Formula & Symmetry & Case & Functional & Remark & Conduction-band effective mass [m_0] \\
\hline
ordered BaTe₀.₅S₀.₅ & P4/mmm, no. 123 & - & r2SCAN+rVV10 & - & 0.40 \\
Mg₂CdZnO₄ & I-42m, no. 121 & - & DFT (r2SCAN) & - & 0.29 \\
C20H8O6 & I41md & - & r2SCAN+rVV10 & - & 14.00 \\
Cd₂PtPuO₆ & C2/m, no. 12 & - & DFT (r2SCAN) & - & 30.00 \\
Ga₂SiS & I-42d, no. 122 & - & DFT (PBEsol) & doubtful & 0.10 \\
KReO₂F₄ & P-42₁m, no. 113 & - & r2SCAN+rVV10 & - & 30.00 \\
K₆HBr₃Cl₂ & C2/m, no. 12 & - & r2SCAN+rVV10 & - & 1.30 \\
Zn2HgS2Te & I-4m2 & at 6 GPa & hybrid DFT (HSE06) & - & 0.15 \\
KTlO & C2/m, no. 12 & - & DFT (r2SCAN) & - & 0.43 \\
AcH₂Br & P-3m1, no. 164 & - & r2SCAN+rVV10 & - & 1.20 \\
BaCu2H4 & Cc & - & DFT (r2SCAN) & - & 0.65 \\
Sr₂SbH & P4/nmm, no. 129 & - & WC & - & 0.52 \\